Calculated properties

r2SCAN+U+rVV10 gives WTlCsBr$_6$ (P$\bar{3}$1c, #163) a formation energy from the elements of -0.96 eV per atom. DFT (PBEsol) predicts that PdBaH$_2$ (R$\bar{3}$m, #166) has a min. optical phonon freq. at Γ (imag. as negative) of 63.92 cm^-1. PET-MAD-S 1.6 (machine-learned potential) gives MgYAu2Cd2 (P-3m1) (+1.5% biaxial strain in the (0001) plane, other dimensions held) a min. optical phonon freq. at Γ (imag. as negative) of 40.37 cm^-1. DFT (r2SCAN) gives TiHf$_5$N$_6$ (C2/m, #12) a stiffness matrix element C$_{44}$ of 204 GPa, a stiffness matrix element C$_{55}$ of 197 GPa, a stiffness matrix element C$_{66}$ of 164 GPa, a stiffness matrix element C$_{15}$ of -48.2 GPa, a stiffness matrix element C$_{25}$ of 42.6 GPa and a stiffness matrix element C$_{35}$ of 0.7 GPa. DFT (r2SCAN) predicts that the (10-11) surface of ZnInPS (R3m) (ending in S over In and, on the other side, ending in Zn over P) has a mean specific surface energy of 0.80 J/m² and a mean direction-averaged surface stress (tensile positive) of -0.2 N/m. DFT (r2SCAN) gives TiPdPt6 (P4/mmm) a mean net atomic charge of Ti from Bader analysis of 1.71 e, a mean net atomic charge of Pd from Bader analysis of 0.12 e and a mean net atomic charge of Pt from Bader analysis of -0.31 e. hybrid DFT (HSE06) predicts that NO3Br (P212121) has a calculated smallest valence-to-conduction band separation at the same k-point of 3.67 eV and a calculated band gap with SOC of 3.60 eV. r2SCAN+rVV10 with HSE06 band edges gives a Ga$_4$GeO$_8$(20$\bar{1}$)/Ba$_3$P$_4$(010) stack a valence band offset E$_v$(Ga$_4$GeO$_8$) − E$_v$(Ba$_3$P$_4$) of -3.80 eV and a conduction band offset E$_c$(Ga$_4$GeO$_8$) − E$_c$(Ba$_3$P$_4$) of -0.618 eV.